DFT results

ScPSe3 [R-3]
functional: r²SCAN+rVV10
Sc 3d contribution to N(EF) in states per eV per Sc atom: 0.44
P 3p contribution to N(EF) in states per eV per P atom: 0.23
Se 4p contribution to N(EF) in states per eV per Se atom: 0.30

Ti6TlBi(321) slab [Pm-3]
functional: r2SCAN
specific surface energy: 1.63 J/m2

Rb3AgMg4Sb4 [I4mm]
functional: MS-B86bl
remark: doubtful: the cell and its end members may not have kept one structure
RbMgSb–AgMgSb mixing energy (P4/nmm endmembers as reference): 32.81 meV atom⁻¹

LaIrAs [I4_1md]
functional: MS0
E_f: -1.04 eV per atom